DFT results

* monoclinic W4O4(PO4)5 (Cc): r2SCAN+U shifted to the HSE06 gap theoretical onset–gap separation (E_onset − E_gap) 0.02 eV, energy at which direct absorption first reaches 10 per micrometre 3.84 eV, α_direct at λ = 589 nm 0.00 per μm, theoretical maximum power conversion efficiency of a 0.5 μm thick solar cell from direct absorption 9.5 %
* hexagonal Ba2NiAgAs2 (P-6m2): PET-OMat-S (machine-learned potential) lowest optical-branch frequency at the BZ center (negative for an imaginary mode) 60.57 cm-1